HfCo2In [Fm-3m, cubic] | PBEsol+DMFT | γ 30.788 mJ/(mol K²)
Y3CoAl3Si2 [P-62m, hexagonal] | PBEsol+DMFT | γ 6.948 mJ/(mol K²)
ZrVAg [P4/nmm, tetragonal], at 2.5 GPa | PBEsol+DMFT | γ 6.597 mJ/(mol K²)
WFe2Ni [P4/mmm, tetragonal], +1.6% biaxial strain in the (001) plane | PBEsol+DMFT | γ 15.276 mJ/(mol K²)
CoPTe [Pmn21, orthorhombic], (100) surface plane, 5.4 Å film | PBEsol+DMFT | γ 4.440 mJ/(mol K²)
MnAl4 [I4/m] | PBEsol+DMFT | γ 50.55 mJ/(mol K²)
Rh8Co [I4/mmm], (001) surface, 3.7 Å film | PBEsol+DMFT (remark: not the ground state) | γ 146.43 mJ/(mol K²)
Ni2AuSn4 [R-3m, rhombohedral] | PBEsol+DMFT | γ 6.776 mJ/(mol K²)
Ti2TaV3C4 [P-3m1, trigonal], at 16 GPa | PBEsol+DMFT | γ 19.69 mJ/(mol K²)
Fe6BSi2 [P-62m, hexagonal] | PBEsol+DMFT | γ 221.04 mJ/(mol K²)
CuBeSe2 [I-42d, tetragonal], -1% uniaxial strain along [110] | PBEsol+DMFT | γ 8.212 mJ/(mol K²)
Ni8CuAu [C2/m] | PBEsol+DMFT | γ 203.6 mJ/(mol K²)